First-principles data

* NaO6RuSrTi (I-4, No. 82): r²SCAN conventional cell volume 230.2 Å³, number of atoms in the cell 20
* AlBNP (Pmc2_1, No. 26): GGA-PBEsol unit-cell volume (Z = 2) 92.15 Å³
* HfVGe (Fmmm): MACE-MPA-0 (machine-learned potential) unit-cell volume (24 atoms) 399.6 Å³
* Ca2MgSi2O7 (P-421m): MS2 cell volume V 305.0 Å³, number of atoms in the cell 24
* GdO12Ti4Y3 (Pm, No. 6): r²SCAN (remark: not the ground state) cell volume (Z = 1) 231.5 Å³
* SrAu2O4 (P42/mmc): r2SCAN+rVV10 unit cell volume (14 atoms) 221.5 Å³
* BaO6PbSn2 (Pmm2, No. 25): CHGNet 0.3.0 (machine-learned potential) unit cell volume (Z = 1) 145.0 Å³
* Si2TaTi (P-6m2, No. 187): GGA-PBE unit cell volume (4 atoms) 62.04 Å³, volume per atom 15.51 Å³
* boron phosphide (Fmm2, No. 42): DFT-LDA cell volume V 127.1 Å³, number of formula units Z 4
* Er-211 (Er211): r²SCAN volume of the unit cell (36 atoms) 479.2 Å³
* LiO2Y (Pnma, No. 62): GGA-PBEsol volume of the unit cell (16 atoms) 195.0 Å³
* CdO2Zn (I-42d, No. 122): B1WC conventional cell volume 218.6 Å³, number of formula units Z 4
* O8Si2SnTi (P3, No. 143): rigid-ion Morse (force field) cell volume V (Z = 1) 234.1 Å³
* Ge3O8Zr (Cmmm, No. 65): GGA-PBE unit-cell volume (24 atoms) 260.6 Å³
* zinc-blende GeSi (F-43m, No. 216): r2SCAN+rVV10 volume of the conventional unit cell 170.4 Å³, number of formula units Z 4
* CuGeLa (P6_3/mmc, No. 194): r²SCAN cell volume V 132.0 Å³, number of formula units Z 2
* AsO4Sb (P-1, No. 2): r2SCAN+rVV10 unit cell volume 172.9 Å³, number of formula units Z 2
* thiospinel MgS4Zr2: r²SCAN volume of the unit cell 1211 Å³, number of atoms in the cell 56
* PbFCl-type lead fluoroiodide: r²SCAN volume of the unit cell 166.4 Å³, number of atoms in the cell 6
* SrNi2GaSi (P4/nmm): SevenNet-0 (machine-learned potential) cell volume V 172.3 Å³, number of formula units Z 2
* RhW2Zn (P4/nmm, No. 129): r²SCAN volume of the conventional unit cell (Z = 20) 1182 Å³
* Ta4Nb2CN2 (C2): PET-OMat-S (machine-learned potential) volume of the unit cell 247.6 Å³, number of formula units Z 2, volume per atom 13.75 Å³
* Np2SSe4 (P2_1/m, No. 11): r²SCAN conventional cell volume (Z = 2) 324.8 Å³
* Er2Fe3Ge5 (Ibam, No. 72): GGA-PBE cell volume V 642.8 Å³, number of formula units Z 4